DFT results

According to r2SCAN+rVV10, the (101) surface of USbTe in P4/nmm (ending in Te over Sb) has an outer atoms move out from slab middle (Te) of 0.07 Å.
At the DFT (r2SCAN) level, a Ca2Pt4P3(114) slab in I-4m2, #119 (outermost layer Pt, subsurface P) shows an outer atoms move out from slab middle (Pt) of -0.21 Å.
At the DFT (r2SCAN) level, a Pd2In(100) slab in Pnma, #62 (outermost layer Pd, subsurface Pd and In) shows an outer atoms move out from slab middle (Pd) of -0.23 Å.
At the DFT (r2SCAN) level, the (201) surface of Y2Pt2In in P4/mbm (ending in Pt over Y) shows an outer atoms move out from slab middle (Pt) of -0.25 Å.
According to DFT (r2SCAN), a MgZn2F6(001) slab in P4_2/mnm, #136 (outermost layer ZnF2, subsurface MgF2) has an outer atoms move out from slab middle (F) of 0.03 Å and an outer atoms move out from slab middle (Zn) of -0.20 Å.
According to r2SCAN+U, a CaFeGaO4(010) slab in Cmcm, #63 (outermost layer half a layer of O, subsurface FeGa) has an outer atoms move out from slab middle (O) of -0.04 Å.
According to r2SCAN+rVV10, a NiSc7Br12(31-42) slab in R-3, #148 (outermost layer Sc, subsurface NiSc5Br12) has an outer atoms move out from slab middle (Sc) of -0.36 Å.
According to DFT (r2SCAN), an Y3P2Se(10-10) slab in P-3m1, #164 (outermost layer Y (out of YP), subsurface P (out of YP) and YSe) has an outer atoms move out from slab middle (Y) of -0.33 Å.